## LaYO2I2 [P4mm]
r2SCAN+rVV10 results
hull distance: 21 meV per atom
cohesive energy: 5.92 eV per atom
mass per unit volume: 5.69 g/cm^3
formation enthalpy with spin-orbit coupling: -3.045 eV per atom

## U2Ti [P6/mmm]
PBEsol + SOC results
resistivity at 300 K with current parallel to a: 69 micro-ohm cm
electrical resistivity along the c axis at 300 K: 61 micro-ohm cm

## RbBSe₃ [P2₁/c], point defect P_Se, 4e site at (0.44, 0.68, 0.68), most favorable growth conditions for the defect
r2SCAN+rVV10 with HSE06 band edges results
midgap formation energy: 0.98 eV

## Mg3MoN3 [Cmcm]
GW (G0W0 from HSE06) results
quasi-particle pole strength at the valence band top: 0.74
Z factor at the conduction band edge: 0.76